With r²SCAN+rVV10, we obtain for Ag$_{2}$HgSnS$_{4}$ (space group I$\bar{4}$2m) a mean Ag on-site force constant of 49 N/m, a mean Hg on-site force constant of 63 N/m, a mean Sn on-site force constant of 213 N/m and a mean S on-site force constant of 124 N/m.

Calculations on Cs$_{2}$UO$_{2}$Br$_{4}$ (space group P2$_{1}$/c) with r²SCAN+rVV10 yield a mean Cs on-site force constant of 26 N/m, a mean U on-site force constant of 686 N/m, a mean O on-site force constant of 252 N/m and a mean Br on-site force constant of 51 N/m.

With r²SCAN+rVV10, we obtain for Ge$_{2}$Sb$_{2}$Se$_{5}$ (space group P$\bar{3}$m1) a mean Ge on-site force constant of 81 N/m, a mean Sb on-site force constant of 79 N/m and a mean Se on-site force constant of 74 N/m.

With r²SCAN+rVV10, we obtain for K$_{2}$VAs$_{2}$ (space group Ibam) a mean K on-site force constant of 30 N/m, a mean V on-site force constant of 207 N/m and a mean As on-site force constant of 108 N/m.